- Ge1 Nb1 Ti1 [I4/mmm, No. 139], at the lattice parameters of HfTiGe: HSE12s density of electronic states g(E) within roughly 0.2 eV on either side of the Fermi level 0.497 states/eV per atom
- Al2 Ge1 La1 Zn1 [I4mm, No. 107]: HSE03 density of electronic states g(E) within roughly 0.2 eV on either side of the Fermi level 0.438 states/eV per atom
- Au2 Cu1 Sn1 Te4 [I-42m, No. 121]: optB88-vdW density of electronic states g(E) within roughly 0.2 eV on either side of the Fermi level 0.445 states/eV per atom
- WRu3CoSi5 [P4mm], -2.4% biaxial strain in the (001) plane: r²SCAN+rVV10 density of electronic states g(E) within roughly 0.2 eV on either side of the Fermi level 0.434 states/eV per atom, energy relative to the unstrained structure 20.96 meV atom⁻¹, average in-plane normal stress (+ tensile, − compressive) -12.10 GPa
- Ag2 Bi2 In1 [P2<sub>1</sub>/m, No. 11]: WC (remark: doubtful) density of electronic states g(E) within roughly 0.2 eV on either side of the Fermi level 0.432 states/eV per atom
- YAuCuIn [F-43m], (110) surface, 9.5 Å film: r²SCAN+SOC density of electronic states g(E) within roughly 0.2 eV on either side of the Fermi level 0.548 states/eV per atom
- Hf2Nb2VN5 [P3m1]: WC density of electronic states g(E) within roughly 0.2 eV on either side of the Fermi level 0.359 states/eV per atom
- Ag1 Sn2 [Fm-3m, No. 225], (111) biaxial strain, ε = +0.8%: DFT (PBEsol) (remark: doubtful) density of electronic states g(E) within roughly 0.2 eV on either side of the Fermi level 0.517 states/eV per atom, average v<sub>F</sub> 10.27 10⁵ m/s